Q: What does r²SCAN give for Ca2AuIn (Fm-3m, cubic)?
A: The cell volume per atom is 25.7 Å³ per atom.